Within r2SCAN meta-GGA, BaP3 [C2/m] (carriers: electrons, per-atom: 0.1) is found to have a superconducting temperature with 0.1 electrons per atom in r2SCAN of 20.8 K, a superconducting temperature by anisotropic theory with 0.1 electrons per atom in r2SCAN of 21.4 K, an electron-phonon coupling λ with 0.1 electrons per atom in r2SCAN of 1.38 and a logarithmic mean energy of the phonons that couple with 0.1 electrons per atom in r2SCAN of 15.5 meV.